First-principles data

According to PBEsol+DMFT, AlCuRhSc in F-43m, cubic has a γel of 5.208 mJ/(mol K²).
According to DFT (r2SCAN), Ba2CaPt in Pnna has an E_above_hull of 21 meV/atom, a cohesive energy of 3.54 eV/atom, a density of states at the Fermi level of 0.43 per eV per atom, a bare Sommerfeld coefficient of 4.00 mJ/(mol K²), a ρ of 4.68 g/cm³ and a formation enthalpy with spin-orbit coupling of -0.552 eV/atom.
At the DFT (r2SCAN) level, Y2Rh3ZnGa4 in P-4m2 shows an E_above_hull of 78 meV/atom, a cohesive energy of 4.49 eV/atom, a density of states at the Fermi level of 0.56 per eV per atom, a bare Sommerfeld coefficient of 13.2 mJ/(mol K²) and a ρ of 7.79 g/cm³.
At the DFT (r2SCAN) level, Co2Ca3Ge4 in C2/m, monoclinic shows an E_above_hull of 61 meV/atom, a cohesive energy of 3.97 eV/atom, a density of states at the Fermi level of 0.46 per eV per atom, a bare Sommerfeld coefficient of 9.81 mJ/(mol K²) and a ρ of 4.95 g/cm³.
According to PBEsol+DMFT, Co2ZrSr in P4/mmm, tetragonal (on the lattice of CaZrCo2) has a γel of 13.412 mJ/(mol K²).
At the harmonic phonons in HSE06 (as a correction to r2SCAN's) level, HfB2O5 in P21/c shows an upper edge divided by lower edge of the lowest-frequency gap in the HSE06 phonon spectrum (set to 1 without a gap) of 1.01, a ZPE (HSE06) of 113.3 meV/atom, a lattice vibrational entropy at 298 K from HSE06 harmonic phonons of 85.6 J/(mol K) and a HSE06 harmonic constant-volume heat capacity CV at 298 K of 108.0 J/(mol K).
At the DFT (r2SCAN) level, Pd4La3Si2 in C2/m, monoclinic shows an E_above_hull of 39 meV/atom, a cohesive energy of 5.09 eV/atom, a density of states at the Fermi level of 0.66 per eV per atom, a bare Sommerfeld coefficient of 13.95 mJ/(mol K²) and a ρ of 7.36 g/cm³.
At the DFT (r2SCAN) level, TaP3 in Imm2, orthorhombic shows an E_above_hull of 55 meV/atom, a cohesive energy of 5.04 eV/atom, a density of states at the Fermi level of 0.09 per eV per atom, a bare Sommerfeld coefficient of 0.84 mJ/(mol K²), a ρ of 7.11 g/cm³ and a formation enthalpy with spin-orbit coupling of -0.506 eV/atom.
According to PET-MAD, harmonic, at constant volume, on a structure that the potential relaxed and DFT didn't, BiGa2O5 in Pnma has a harmonic vibrational heat capacity at T = 298 K using a machine-learning force field (MLFF) of 154.4 J/(mol K).
According to DFT (r2SCAN), SnRh5Mg2Si2 in P4/mbm, tetragonal has an E_above_hull of 12 meV/atom, a cohesive energy of 5.07 eV/atom, a density of states at the Fermi level of 0.24 per eV per atom, a bare Sommerfeld coefficient of 5.5 mJ/(mol K²), a ρ of 8.03 g/cm³ and a formation enthalpy with spin-orbit coupling of -0.743 eV/atom.
At the PBEsol+DMFT level, Ga2Au2Co in P3m1, trigonal shows a γel of 13.160 mJ/(mol K²).
According to DFT (r2SCAN), FeCo4Ni8 in C2/m has an E_above_hull of 35 meV/atom, a cohesive energy of 4.70 eV/atom, a density of states at the Fermi level of 0.82 per eV per atom, a bare Sommerfeld coefficient of 25.2 mJ/(mol K²) and a ρ of 9.11 g/cm³.
According to DFT (r2SCAN), V in P63/mmc, hexagonal has an E_above_hull of 96 meV/atom, a cohesive energy of 4.58 eV/atom, a density of states at the Fermi level of 0.60 per eV per atom, a bare Sommerfeld coefficient of 1.41 mJ/(mol K²) and a ρ of 6.23 g/cm³. Experiment gives V (Im-3m) a cohesive energy of 515 kJ/mol (heat of sublimation) and a density of 6.09 g/cm³ (298 K, X-ray density). Experiment gives V (bcc, Im-3m) a Sommerfeld coefficient of 9.8 mJ/(mol K²).
According to DFT (r2SCAN), Ti3Al in Pm-3n has an E_above_hull of 66 meV/atom, a cohesive energy of 4.64 eV/atom, a density of states at the Fermi level of 0.88 per eV per atom, a bare Sommerfeld coefficient of 8.28 mJ/(mol K²) and a ρ of 4.21 g/cm³. When Ti3Al (α2, DO19, P63/mmc) is measured, the density is 4.3 g/cm³.
At the DFT (r2SCAN) level, Ir2Ni4Fe in C2/m, monoclinic shows an E_above_hull of 61 meV/atom, a cohesive energy of 5.38 eV/atom, a density of states at the Fermi level of 0.90 per eV per atom, a bare Sommerfeld coefficient of 14.77 mJ/(mol K²), a ρ of 13.36 g/cm³ and a formation enthalpy with spin-orbit coupling of -0.027 eV/atom.
According to PBEsol+DMFT, PtRu2W in Cmcm, orthorhombic has a γel of 4.940 mJ/(mol K²).
At the PBEsol+DMFT level, CuAuNi2(100) in I-4m2, tetragonal (5.5 Å film) shows a γel of 88.96 mJ/(mol K²).
According to DFT (r2SCAN), IrTiZr in Imma, orthorhombic has an E_above_hull of 0.0 meV/atom, a cohesive energy of 6.67 eV/atom, a density of states at the Fermi level of 0.72 per eV per atom, a bare Sommerfeld coefficient of 5.07 mJ/(mol K²), a ρ of 10.48 g/cm³ and a formation enthalpy with spin-orbit coupling of -0.840 eV/atom.
At the DFT (r2SCAN) level, Pt5CrV4 in P4/mmm, tetragonal shows an E_above_hull of 35 meV/atom, a cohesive energy of 5.66 eV/atom, a density of states at the Fermi level of 0.61 per eV per atom, a bare Sommerfeld coefficient of 14.4 mJ/(mol K²), a ρ of 14.37 g/cm³ and a formation enthalpy with spin-orbit coupling of -0.597 eV/atom.
At the r2SCAN+U level, IrCoCa3O6 in C2/c, monoclinic shows a constant-volume heat capacity (Cv, 50 K) of 33 J/(mol K), a constant-volume heat capacity (Cv, 100 K) of 102 J/(mol K), a constant-volume heat capacity (Cv, 200 K) of 186 J/(mol K), a constant-volume heat capacity (Cv, 298 K) of 224 J/(mol K), a constant-volume heat capacity (Cv, 600 K) of 260 J/(mol K) and a constant-volume heat capacity (Cv, 1000 K) of 268 J/(mol K).
At the DFT (r2SCAN) level, Pt3CaO6 in Cmmm, orthorhombic shows a constant-volume heat capacity (Cv, 50 K) of 26 J/(mol K), a constant-volume heat capacity (Cv, 100 K) of 70 J/(mol K), a constant-volume heat capacity (Cv, 200 K) of 140 J/(mol K), a constant-volume heat capacity (Cv, 298 K) of 183 J/(mol K), a constant-volume heat capacity (Cv, 600 K) of 229 J/(mol K) and a constant-volume heat capacity (Cv, 1000 K) of 241 J/(mol K).
At the DFT (r2SCAN) level, Pd3Bi2S2 in I213 shows an E_above_hull of 0.0 meV/atom, a cohesive energy of 3.64 eV/atom, a density of states at the Fermi level of 0.22 per eV per atom, a bare Sommerfeld coefficient of 3.57 mJ/(mol K²), a ρ of 9.02 g/cm³ and a formation enthalpy with spin-orbit coupling of -0.361 eV/atom.
At the DFT (r2SCAN) level, wolframite-type NbScO4 in P2/c, monoclinic shows a constant-volume heat capacity (Cv, 50 K) of 10.8 J/(mol K), a constant-volume heat capacity (Cv, 100 K) of 39.6 J/(mol K), a constant-volume heat capacity (Cv, 200 K) of 87.0 J/(mol K), a constant-volume heat capacity (Cv, 298 K) of 111.6 J/(mol K), a constant-volume heat capacity (Cv, 600 K) of 138.0 J/(mol K) and a constant-volume heat capacity (Cv, 1000 K) of 145.2 J/(mol K).
At the PBEsol+DMFT level, CoRh5 in P4/mmm, tetragonal (-1% uniaxial strain along [001]) shows a γel of 37.344 mJ/(mol K²).